First-principles data

Crystal	Space group	Method	Result
MgTaIr2	Fm-3m	CHGNet 0.3.0 (machine-learned potential)	lowest Γ-point phonon frequency excluding acoustic modes (imaginary reported as negative) 68.78 1/cm
Mo4Cr2Al3C3	C2/c, monoclinic	DFT (r2SCAN)	4d-projected local density of states at the Fermi level per eV per molybdenum atom 0.68; 3d-projected local density of states at the Fermi level per eV per chromium atom 0.74; 3p-projected local density of states at the Fermi level per eV per aluminum atom 0.11; 2p-projected local density of states at the Fermi level per eV per carbon atom 0.095
La3TiO6	Cmc2_1, orthorhombic	r2SCAN+U	n-type DOS effective mass 1.2 m_0; effective density of states in the conduction band at 300 K 3.2e+19 cm⁻³; splitting between the lowest CB and the next like-spin CB 0.28 eV; E_CBM(opposite spin) − E_CBM 0.15 eV; m_h* 23 m_0; hole density-of-states effective mass 15 m_0
HgSc(CO3)2	P-1, triclinic	DFT (r2SCAN)	Bader partial charge averaged over Hg sites 0.71 e; Bader partial charge averaged over Sc sites 2.21 e; Bader partial charge averaged over C sites 2.40 e; Bader partial charge averaged over O sites -1.29 e